Crystal  Space group  Theory  Computed band gap [eV]  measured
LaPt  Fm3̄m, No. 225  r2SCAN+rVV10  0.0  LaPt (Cmcm): band gap 0 eV (a metal, no gap)
TlHgF3  R3c  hybrid DFT (HSE06)  3.9  -
BaAgCuTe2  P3m1  hybrid DFT (HSE06)  1.8  -
MgAlF₅·2H₂O  Imma, No. 74  GW (G₀W₀@r2SCAN)  11.2  -